DFT results

With r2SCAN meta-GGA, we obtain for Sc2AlSiGe [Imm2] a unit cell volume of 179.6 Å³ and a number of atoms in the cell of 10.

Calculations on Sb3Se4 [C2/m] with r²SCAN+rVV10 yield a unit-cell volume of 386.8 Å³ and a number of formula units Z of 2.

Calculations on MgScAlO4 [R3m] with rigid-ion Morse (force field) yield a unit cell volume (hexagonal axes, 21 atoms) of 225.9 Å³.

With DFT-LDA, we obtain for Au a volume of the conventional unit cell (4 atoms) of 66.68 Å³.

Calculations on TiWNb5Ru7 [Amm2] with PET-OMat-S (machine-learned potential) yield a unit cell volume of 444.0 Å³ and a number of formula units Z of 2.

Calculations on In2Al5As4Bi3 [R3m] with HISS yield a volume of the conventional unit cell (hexagonal axes) of 1163 Å³ and a number of atoms in the cell of 42.

With r2SCAN meta-GGA, we obtain for VPdGa [P63/mmc] (remark: not the ground state; doubtful) a cell volume V (6 atoms) of 84.93 Å³.

Calculations on VZn2Al [P4/mmm] with HSE06 hybrid DFT yield a volume of the conventional unit cell (4 atoms) of 55.64 Å³.

With DFT (PBE), we obtain for CaBi2O4 [Cmcm] a cell volume V of 447.6 Å³, a number of formula units Z of 4 and a volume per atom of 15.98 Å³.

Calculations on BaZnP2O7 [P-1] with r²SCAN0 yield a unit cell volume (22 atoms) of 284.9 Å³ and a volume per atom of 12.95 Å³.

Calculations on Ga2SnBr6 [R3] with r²SCAN+rVV10 yield a cell volume V (hexagonal axes, Z = 3) of 874.3 Å³.

With PET-OMAD-S+D3(BJ) (machine-learned potential), we obtain for BaTeBr [Immm] a unit cell volume of 417.8 Å³ and a number of formula units Z of 4.